Within HSE06, thallium dodecahydro-closo-dodecaborate (Fm-3) is found to have a high-frequency dielectric constant ε_∞ of 3.10, a refr. index of 1.76, a birefringence of 0.000, a sub-bandgap reflectance of 0.076 and an α_el of 30.1 Å³ per formula unit. Within HSE06, LiSrCoF6 (P2_1/c) is found to have a high-frequency dielectric constant ε_∞ of 2.25, a refr. index of 1.50, a birefringence of 0.023, a sub-bandgap reflectance of 0.040 and an α_el of 8.20 Å³ per formula unit.